First-principles data

* Ga2AlSbAs2 (Cm): DFT (PBEsol) bulk modulus 63 GPa
* ScNiZn11 (C2/m): DFT (r2SCAN) permittivity at 633 nm (ε1) -1.2, permittivity at 633 nm (ε2) 21